First-principles data

Within r2SCAN+D3(BJ), TlGaSeTe (R3m) is found to have a unit cell volume (hexagonal axes) of 731.7 Å³ and a number of atoms in the cell of 24. Sc3P2S (P-3m1) was studied in r²SCAN, where its unit cell volume (Z = 1) equals 110.9 Å³ and its volume per atom equals 18.48 Å³. Within r²SCAN, Hf5Sc2O13 (R3) is found to have a unit cell volume (hexagonal axes) of 1356 Å³ and a number of atoms in the cell of 120. C15 Co2Y was studied in PET-OMat-S (machine-learned potential), where its unit cell volume equals 365.5 Å³ and its number of atoms in the cell equals 24. Bi12Rh3V (R-3) was studied in r2SCAN+rVV10, where its unit cell volume (hexagonal axes) equals 1376 Å³ and its number of atoms in the cell equals 48. SnHfO4 (P2/c) was studied in r²SCAN, where its unit cell volume equals 145.1 Å³ and its number of formula units Z equals 2. Within r2SCAN+rVV10, Cs3NaBr2 (P-3m1) is found to have a unit cell volume of 340.9 Å³ and a number of formula units Z of 1. Within PW91, HgCdSeTe (R3m) is found to have a unit cell volume (hexagonal axes) of 399.8 Å³, a number of formula units Z of 3 and a volume per atom of 33.32 Å³. Within PBEsol, Cs2SiH6 (P-3m1) is found to have a unit cell volume (9 atoms) of 136.0 Å³ and a volume per atom of 15.11 Å³. Co4Mn2SiGe (P4/mmm) was studied in r²SCAN, where its unit cell volume equals 89.50 Å³ and its number of formula units Z equals 1. TaNb2Mo3 (Amm2) was studied in r²SCAN, where its unit cell volume (Z = 2) equals 200.3 Å³. Within r²SCAN, Cu2ZrGe2 (I4/mmm) is found to have a unit cell volume (Z = 2) of 154.1 Å³.